| compound | symmetry | system | method | total magnetization of the cell [Bohr magnetons] | largest local magnetic moment (spin contribution) [Bohr magnetons] |
|---|---|---|---|---|---|
| Ni2ScAsO6 | R3, #146 | titanium incorporated on the scandium sublattice (TiSc), 1 in 4 | TASK | 1 | 1.629 |